Simulation summary

PtSr<sub>2</sub>Sb<sub>2</sub> (C2/m) | r2SCAN+rVV10 | ρλ along the worst axis: 67.5 ×10⁻¹⁶ Ω m²
Co2Rh4Pt3 (C2/m) | r2SCAN meta-GGA | ρλ along the worst axis: 11.5 ×10⁻¹⁶ Ω m² | degree of transport spin polarisation: -2 %
Fe<sub>5</sub>MnSc<sub>2</sub>B<sub>2</sub> (P4/mbm) | r2SCAN meta-GGA | ρλ along the worst axis: 27.9 ×10⁻¹⁶ Ω m² | degree of transport spin polarisation: 42 %
Ag<sub>2</sub>CuLa<sub>3</sub> (P4/mmm) | r2SCAN meta-GGA | ρλ along the worst axis: 18.0 ×10⁻¹⁶ Ω m²
ZnMn<sub>4</sub>Zr<sub>5</sub> (P4/mmm) | r2SCAN meta-GGA | ρλ along the worst axis: 124 ×10⁻¹⁶ Ω m²
AgZr<sub>2</sub>Y (P4mm) | r2SCAN meta-GGA | ρλ along the worst axis: 30.1 ×10⁻¹⁶ Ω m² | degree of transport spin polarisation: -17 %
Zn<sub>2</sub>Pt<sub>9</sub>Nb (P4/mmm) | r2SCAN meta-GGA | ρλ along the worst axis: 17.6 ×10⁻¹⁶ Ω m²
AlPd<sub>8</sub>Fe<sub>2</sub> (C2/m) | r2SCAN meta-GGA | ρλ along the worst axis: 16.4 ×10⁻¹⁶ Ω m² | degree of transport spin polarisation: 57 %